Calculated properties

DFT-r2SCAN run on B3Mo3Ni in Cmcm finished: magnetic moment = 0.00 μB per atom
DFT-r2SCAN run on BiO6Pb2V in Cmc21 finished: magnetic moment = 0.00 μB per atom
DFT-r2SCAN run on τ-boride Al3B6Ni20 finished: magnetic moment = 0.00 μB per atom
DFT-PBE run on Sb2Si4Ti3 in Cmcm finished: magnetic moment = 0.00 μB per atom
rev-vdW-DF2 run on BrI in Cmcm finished: magnetic moment = 0.00 μB per atom
DFT-HSE06 run on Ba2O6PbTe in C2/m finished: magnetic moment = 0.00 μB per atom
r²SCAN+rVV10 run on Ag2BiF6Na in Fm-3m finished: magnetic moment = 0.00 μB per atom
r²SCAN+rVV10 run on BrOTl3 in P63/mmc finished: magnetic moment = 0.00 μB per atom
DFT-HSE06 run on AgAu2KSe2 in P3121 finished: magnetic moment = 0.00 μB per atom
DFT-r2SCAN run on Os4W in P21/m finished: magnetic moment = 0.00 μB per atom
r²SCAN+rVV10 run on Ta2O3F4 in Cmcm finished: magnetic moment = 0.00 μB per atom
r²SCAN+U run on FeO2 in C2/m finished: magnetic moment = 0.00 μB per atom